{"formula": "tetragonal Al2 Ga1 Ni3", "sg": "P4/mmm", "xc": "r²SCAN", "average Bader volume per Ni atom [Å³]": 15.7, "average Bader volume per Ga atom [Å³]": 12.0, "average Bader volume per Al atom [Å³]": 5.8}
{"formula": "tetragonal Mg1 Ni1 O2", "sg": "P4/mmm", "xc": "r2SCAN+U", "me* in the ab plane [m0]": 1.2, "electron m* (∥ c) [m0]": 1.4}